PET-OMat-S (machine-learned potential) predicts that La4IrZn3 (P4/mmm) has a unit cell volume (Z = 1) of 205.9 Å³.
r²SCAN+rVV10 predicts that Ag3TaS4 (P-43m) has a unit cell volume of 217.7 Å³ and a number of atoms in the cell of 8.
BLYP gives MgCd4S2Se3 (R3m) a unit cell volume (hexagonal axes) of 879.5 Å³ and a number of formula units Z of 3.
r2SCAN predicts that BeSiO3 (Ibam) has a unit cell volume (Z = 8) of 458.0 Å³.
PBE+U predicts that Ba2YMn4O8 (Cmmm) has a unit cell volume of 450.3 Å³, a number of formula units Z of 2 and a volume per atom of 15.01 Å³.
r2SCAN predicts that Ti2Ru3PtAl2 (I-4m2) has a unit cell volume of 223.8 Å³ and a number of atoms in the cell of 16.
r2SCAN gives Pd5Si (Cmcm) a unit cell volume (Z = 4) of 350.4 Å³.
LDA predicts that Ag2InGaSe4 (I-42m) has a unit cell volume of 404.1 Å³, a number of formula units Z of 2 and a volume per atom of 25.25 Å³.